DFT results

GeSi11 (P3m1) was studied in GGA-PBEsol, where its conventional cell volume equals 242.7 Å³ and its number of atoms in the cell equals 12.
Sc2Pb (P4/nmm) was studied in r²SCAN, where its unit cell volume equals 147.0 Å³ and its number of formula units Z equals 2.
Within PET-OMAD-S (machine-learned potential), dinickel boride (I4/mcm) is found to have a unit cell volume of 101.9 Å³, a number of formula units Z of 4 and a volume per atom of 8.488 Å³.
PbSnSe2 (R-3m) was studied in PET-OMAD-S (machine-learned potential), where its unit cell volume (hexagonal axes) equals 328.6 Å³ and its number of formula units Z equals 3.